Simulation summary

Crystal & Space group & System & Functional & Remark & Result & experiment \\
\hline
Cu16In8Al8SnS31 & No. 1 & - & r2SCANh & - & calculated band gap with spin-orbit coupling 0.86 eV; density 4.23 g/cm³; energy above competing phases 43 meV/atom & - \\
Fe5Pd5Pt2 & No. 12 & - & r2SCAN & - & sizes of spin moments (with spin-orbit coupling, Pt) 0.40 μB; net spin moment (with spin-orbit coupling) 18.14 μB per formula unit & - \\
Rb2FeSe2 & Ibam & - & r2SCAN+rVV10 & - & volume 31 Å³/atom & - \\
Y10PN & No. 10 & +2% isotropic strain within the (001) plane & r2SCAN & - & volume 30 Å³/atom & - \\
W impurity at the Ni site of the NiSi(001)/Si(001) heterointerface & - & sheet concentration of 1.12×10¹⁴ atoms/cm² & r2SCAN & a lone dopant may differ; an idealized interface; this method failed its lab check & shift of the electron barrier (doped less clean) -0.07 eV & - \\
Rh6In3Sn2B2 & No. 189 & - & r2SCAN & metallic, and in good metals electrons carry most of the heat & bulk over shear modulus 2.22; longitudinal sound speed 5.15 km/s; transverse sound speed 2.73 km/s; mean sound speed 3.05 km/s; Debye temperature 360 K; minimum lattice thermal conductivity 0.93 W/(m K) & - \\
ordered MgTe0.25Se0.75 & No. 221 & ε_biax = +2% in the (111) plane, all other strains zero & HISS & - & lowest optical phonon at the zone centre (negative if imaginary) 55.17 cm⁻¹ & - \\
InGaSb2 & P3m1 & - & PET-MAD-S 1.6 (machine-learned potential) & - & lowest optical phonon at the zone centre (negative if imaginary) 25.76 cm⁻¹; mean lattice thermal conductivity at 300 K 10.52 W/(m K); lattice thermal conductivity across the c axis at 300 K 11.56 W/(m K); lattice thermal conductivity along the c axis at 300 K 8.421 W/(m K); mean lattice thermal conductivity at 300 K with a single isotope of each element 10.62 W/(m K) & Ga0.5In0.5Sb (alloy, F-43m): thermal conductivity = 0.053 W/(cm K), or 5.3 W/(m K) (polycrystal, 300 K) \\
AuGeS & No. 38 & - & r2SCAN & - & colour CIELAB (L*) 63; colour CIELAB (a*) -8; colour CIELAB (b*) -10; colour CIELAB (C*) 13 & - \\
BiThNSe2 & P4/nmm & - & HSE06 & - & formation energy -1.2 eV/atom & - \\
ZrAuZn2 & No. 63 & - & r2SCAN & - & reflectance (450 nm) 54 %; reflectance (550 nm) 56 %; reflectance (633 nm) 56 %; reflectance (650 nm) 54 % & - \\
LaNbO & No. 11 & - & r2SCAN & - & density 7.82 g/cm³; energy above competing phases 64 meV/atom; cohesive energy 6.38 eV/atom; states at Fermi level 0.72 per eV per atom & - \\